Computed values

r²SCAN run on CuMgFeRuO6 (space group P1) finished: shear modulus G = 68 GPa, Young's modulus E = 179 GPa
r²SCAN+rVV10 run on MgCdSeS (space group R3m) finished: shear modulus G = 16.9 GPa, Young's modulus E = 46.1 GPa, Poisson's ratio (μ) = 0.36, density = 4.05 g cm⁻³, bulk modulus of elasticity = 55.9 GPa, universal anisotropy index (5G_V/GR + KV/KR − 6) = 1.4
r²SCAN run on CaScPd2 (space group P4/mmm) finished: shear modulus G = 31 GPa, Young's modulus E = 83 GPa
r²SCAN run on Cu2PdSiSe4 (space group I-42m) finished: shear modulus G = 17.9 GPa, Young's modulus E = 49.7 GPa, Poisson's ratio (μ) = 0.39, density = 5.69 g cm⁻³, bulk modulus of elasticity = 74.0 GPa, universal anisotropy index (5G_V/GR + KV/KR − 6) = 0.44
r²SCAN run on SmRuSi (space group P4/nmm) finished: shear modulus G = 53.2 GPa, Young's modulus E = 135 GPa, Poisson's ratio (μ) = 0.27, density = 7.75 g cm⁻³, bulk modulus of elasticity = 92.0 GPa, universal anisotropy index (5G_V/GR + KV/KR − 6) = 1.2
r²SCAN run on KNaBaCu4O8 (space group Pmmn) finished: shear modulus G = 23 GPa, Young's modulus E = 60 GPa
r²SCAN run on In4Sn3O12 (space group P1) finished: shear modulus G = 66.9 GPa, Young's modulus E = 179 GPa, Poisson's ratio (μ) = 0.34, density = 7.24 g cm⁻³, bulk modulus of elasticity = 180 GPa, universal anisotropy index (5G_V/GR + KV/KR − 6) = 0.83; vs observed: In4Sn3O12 (rhombohedral, fluorite-related, R-3): density 7.3 g/cm³ (theoretical (X-ray) density)
r²SCAN run on Y3Rh2In (space group P4/mmm) finished: shear modulus G = 30.8 GPa, Young's modulus E = 82.7 GPa, Poisson's ratio (μ) = 0.34, density = 7.32 g cm⁻³, bulk modulus of elasticity = 88.0 GPa, universal anisotropy index (5G_V/GR + KV/KR − 6) = 0.57
r²SCAN run on KSbP2S6 (space group P2_1) finished: shear modulus G = 8.6 GPa, Young's modulus E = 21.7 GPa, Poisson's ratio (μ) = 0.26, density = 2.69 g cm⁻³, bulk modulus of elasticity = 14.4 GPa, universal anisotropy index (5G_V/GR + KV/KR − 6) = 1.1
r²SCAN run on sulvanite-type Cu3TaS4 finished: shear modulus G = 27 GPa, Young's modulus E = 67 GPa
r²SCAN run on TiRhIrSn (space group I-4m2) finished: shear modulus G = 92.8 GPa, Young's modulus E = 244 GPa, Poisson's ratio (μ) = 0.32, density = 12.3 g cm⁻³, bulk modulus of elasticity = 220 GPa, universal anisotropy index (5G_V/GR + KV/KR − 6) = 0.56
r²SCAN run on Y4PdAu3 (space group Pmm2) finished: shear modulus G = 23.9 GPa, Young's modulus E = 66.0 GPa, Poisson's ratio (μ) = 0.38, density = 9.31 g cm⁻³, bulk modulus of elasticity = 88.4 GPa, universal anisotropy index (5G_V/GR + KV/KR − 6) = 1.7
r²SCAN run on LaPt3P (space group I4mm) finished: shear modulus G = 61.7 GPa, Young's modulus E = 165 GPa, Poisson's ratio (μ) = 0.34, density = 13.7 g cm⁻³, bulk modulus of elasticity = 167 GPa, universal anisotropy index (5G_V/GR + KV/KR − 6) = 0.07
r²SCAN+rVV10 run on Nb5Sb2Te2 (space group C2/m) finished: shear modulus G = 57 GPa, Young's modulus E = 145 GPa
r²SCAN run on FrAuH3 (space group I4/mmm) finished: shear modulus G = 7.1 GPa, Young's modulus E = 18.1 GPa, Poisson's ratio (μ) = 0.28, density = 7.07 g cm⁻³, bulk modulus of elasticity = 13.7 GPa, universal anisotropy index (5G_V/GR + KV/KR − 6) = 0.10
r²SCAN run on TiCu2Zn3 (space group P4/mmm) finished: shear modulus G = 57.6 GPa, Young's modulus E = 150 GPa, Poisson's ratio (μ) = 0.30, density = 7.66 g cm⁻³, bulk modulus of elasticity = 127 GPa, universal anisotropy index (5G_V/GR + KV/KR − 6) = 2.2
r²SCAN run on Ti6Sb2P (space group P-62m) finished: shear modulus G = 61.1 GPa, Young's modulus E = 159 GPa, Poisson's ratio (μ) = 0.30, density = 5.96 g cm⁻³, bulk modulus of elasticity = 130 GPa, universal anisotropy index (5G_V/GR + KV/KR − 6) = 0.16
r²SCAN run on HfNb3C2As2 (space group P3m1) finished: shear modulus G = 133 GPa, Young's modulus E = 329 GPa, Poisson's ratio (μ) = 0.24, density = 8.93 g cm⁻³, bulk modulus of elasticity = 207 GPa, universal anisotropy index (5G_V/GR + KV/KR − 6) = 0.27
r²SCAN run on Sm2ReC2 (space group Pnma) finished: shear modulus G = 68.8 GPa, Young's modulus E = 174 GPa, Poisson's ratio (μ) = 0.26, density = 9.64 g cm⁻³, bulk modulus of elasticity = 121 GPa, universal anisotropy index (5G_V/GR + KV/KR − 6) = 0.31
r²SCAN+rVV10 run on SrIn2P2 (space group R-3m) finished: shear modulus G = 37.6 GPa, Young's modulus E = 93.0 GPa, Poisson's ratio (μ) = 0.24, density = 4.83 g cm⁻³, bulk modulus of elasticity = 58.9 GPa, universal anisotropy index (5G_V/GR + KV/KR − 6) = 0.66
r²SCAN run on Cu2S (space group Cmcm) finished: shear modulus G = 23 GPa, Young's modulus E = 60 GPa
r²SCAN+rVV10 run on La3CBi (space group Pm-3m) finished: shear modulus G = 41 GPa, Young's modulus E = 102 GPa
r²SCAN+rVV10 run on C28H32N6 (space group P-1) finished: shear modulus G = 4.9 GPa, Young's modulus E = 12.7 GPa, Poisson's ratio (μ) = 0.31, density = 1.27 g cm⁻³, bulk modulus of elasticity = 11.1 GPa, universal anisotropy index (5G_V/GR + KV/KR − 6) = 7.0
GGA-PBEsol run on Hf5Au2B8 (space group P-3m1) finished: shear modulus G = 145 GPa, Young's modulus E = 355 GPa